Rb2ThUS6 [P21/c] by r²SCAN+rVV10 → average Rb Bader charge 0.84 e, average Th Bader charge 2.35 e, average U Bader charge 2.22 e, average S Bader charge -1.04 e
Ba3Sc2O5S [P4/mmm] by r²SCAN shifted to the HSE06 gap → refractive index at 589 nm (E ⊥ c) 2.12, n_c(589 nm) 2.16
LaRuSnH [Pnma], (010) facet by DFT-r2SCAN → adsorption energy of the undissociated N2 molecule with the r²SCAN meta-GGA -0.76 eV
Zr6O11 [Pmm2] by DFT-r2SCAN → calculated bandgap 0.68 eV
BaAg2GeSe2S2 [C2] by r²SCAN+rVV10 and r²SCAN → elastic tensor component C11 83.9 GPa, elastic tensor component C12 27.8 GPa, elastic tensor component C13 36.0 GPa, elastic tensor component C22 53.0 GPa, elastic tensor component C23 29.9 GPa, elastic tensor component C33 83.7 GPa
NaZrBr4 [P2/m] by r²SCAN+rVV10 → m*_DOS,h 6.2 m_0, effective DOS N_v (T = 300 K) 3.9e+20 cm⁻³
Ag2Al2TeS3 [C2], Te antisite on the S site, on the 4c site with fractional coordinates (0.25, 0.29, 0.7) by DD-RSH-CAM → donor level (1+/0) above E_v 0.53 eV, donor level (1+/0) below E_c 2.58 eV
Al2WTe4 [P21/m], ISPIN = 1 by r²SCAN+rVV10 → E_form -0.34 eV/atom
amorphous WO3, interstitial F, mean over sites, Fermi level at the valence band's top, against F2 molecules by DFT-r2SCAN (remark: the same calculation in HSE06 failed its lab check; a learned potential made the glass) → ΔH_f of the defect, charge state 0 -0.85 eV, ΔH_f of the defect, charge state -1 -0.58 eV
MgPb4SeTe4 [Imm2], on the lattice of MgHg4SeTe4 by DFT-PBEsol → lowest Γ-point phonon frequency excluding acoustic modes (imaginary reported as negative) -65.50 1/cm
Zr4RhPd [Cmmm] by DFT-r2SCAN → modulus of rigidity 51.9 GPa, Young modulus 138 GPa, ν 0.33, D_calc 8.09 g/cm³, hydrostatic bulk modulus 135 GPa, universal anisotropy index (5G_V/G_R + K_V/K_R − 6) 0.12
CaV2O6 (calcium metavanadate) [C2/m] by DFT-r2SCAN → D_calc 3.10 g/cm³, energy above the convex hull of competing phases -11 meV per atom, E_coh 5.98 eV/atom
α-quartz silicon dioxide [P3221], substitutional Ga on the Si site next to substitutional Zr on the Si site by DFT-HSE06 → acceptor level (0/1-) above E_v 1.66 eV, acceptor level (0/1-) below E_c 6.13 eV
Fd-3m Ge(100) on Pm-3m KMgF3(100) by r²SCAN+rVV10 with HSE06 band edges → hole barrier from Ge into KMgF3 5.56 eV, electron barrier from KMgF3 into Ge -3.57 eV
Ca2Cr3O8 [P-1] by DFT-HSE06 → calculated bandgap 2.12 eV
KHgAs [P63/mmc] by r²SCAN+SOC (remark: The undoped crystal's own electrons and holes change the coefficient by 10 μV/K or more up to 10²⁰ per cm³ at 300 K, up to 10²⁰ at 600 K and up to 10²⁰ at 900 K, and the second set's often at heavier doping and lower temperature too. Those values, of which some even have their sign reversed, hang on the gap, and on giving electrons and holes the same relaxation time. r2SCAN usually makes a gap too narrow) → undoped Seebeck coefficient at 300 K in the density-of-states scattering model -122 uV/K, undoped Seebeck coefficient at 600 K in the density-of-states scattering model -105 uV/K, undoped Seebeck coefficient at 900 K in the density-of-states scattering model -104 uV/K
In4Bi [P-3m1] by DFT-r2SCAN → lowest Γ-point phonon frequency excluding acoustic modes (imaginary reported as negative) 15.10 1/cm
Ni2NbBO6 [Pnma] by r²SCAN+U → bulk modulus K 194 GPa
Ba2(O2)F2 [C2/m] by r²SCAN shifted to the HSE06 gap → photon energy at which the direct absorption coefficient reaches 1 μm⁻¹ 5.81 eV, calculated absorption onset relative to the band gap 0.78 eV, photon energy at which the direct absorption coefficient reaches 10 μm⁻¹ 6.58 eV, absorption coefficient at 589 nm from direct transitions 0.00 per μm, ideal PCE at 0.5 μm absorber thickness (direct transitions only) 0.0 %
SrGe3Se4 [Pm] by r²SCAN+rVV10 and r²SCAN → maximum longitudinal piezoelectric stress coefficient 0.81 C/m2, largest longitudinal piezoelectric charge coefficient 14.6 pC/N, largest shear component of the piezoelectric strain tensor 28.7 pC/N, absolute hydrostatic piezoelectric constant d_h 8.9 pC/N, maximum g_33 over all directions 54.5 mV m/N, largest squared electromechanical coupling coefficient for thickness vibration 3.5 %
CaAgZn [Pnma] by DFT-r2SCAN → (ρλ)_max (worst transport axis) 17.1 ×10⁻¹⁶ Ω m²
CaRuGe3 [I4mm] by DFT-r2SCAN → width of the hyperbolic region 0.00 eV, mean ε2 over 800–2500 nm (interband only, no Drude term) 39
MgZr2Al3 [R-3m] by DFT-r2SCAN → ratio of absorption cross-section to particle volume for a small sphere suspended in water at wavelengths of 400 to 700 nm 12 μm²/μm³, ratio of absorption cross-section to particle volume for a small sphere suspended in water at wavelengths of 700 to 1350 nm 3.9 μm²/μm³
Ba3Ir(CN)3 [P63/m], C vacancy defect by DFT-HSE06 → double acceptor level (1-/2-) above E_v 1.01 eV, double acceptor level (1-/2-) below E_c 0.13 eV
Rb9Au3O2 [P-3m1] by DFT-r2SCAN → Au 5d PDOS at E_F (states/eV/Au atom) 0.005, O 2p PDOS at E_F (states/eV/O atom) 0.11
TiTaB2 [Amm2] by PBEsol+SOC → ρ_a(300 K) 6.6 μΩ-cm, electrical resistivity along the b axis at 300 K 19 μΩ-cm, ρ_c(300 K) 20 μΩ-cm
Sc3AsOS [P21/m] by DFT-r2SCAN → interband contribution to ε_2 at 3 eV 6.6, interband contribution to ε_2 at 5 eV 7.4
W2Fe3Co [P63/mmc] by DFT-r2SCAN → atomic volume 12.7 Å3/atom
Rb6InP3S14 [C2/c], substitutional N on the S site, 8f site at (0.13, 0.39, 0.24) by r²SCAN+rVV10 with HSE06 band edges → zero-phonon energy for electron capture at a centre of charge 0 1.53 eV, Franck–Condon shift for electron capture at charge 0 0.88 eV, ⟨ħω⟩ (e⁻ capture, initial q = 0) 60 meV, classical NMP barrier (e⁻ capture, initial charge state 0) 0.12 eV, PL band maximum ħω_max for radiative capture of a CBM electron in charge state 0 0.65 eV, emission linewidth at 300 K for electron capture by the 0 charge state 0.60 eV
CuIn3P2Te2 [P-4m2] by r²SCAN and r²SCAN+rVV10 → highest polar longitudinal optical phonon frequency 320 1/cm
1L-Bi2Te3 contacted by Cr(110) by r²SCAN+rVV10 (remark: the sheet didn't stay whole) → unrelaxed work of adhesion 3.388 J m⁻², interfacial separation d_int 2.174 Å, contact work function 4.900 eV, shift of the vacuum level caused by the 2D overlayer -0.480 eV
RbNbOBr4 [C2], at 300 K by r²SCAN+rVV10 → 50% thermal conductivity accumulation frequency 53 1/cm, 90% thermal conductivity accumulation frequency 799 1/cm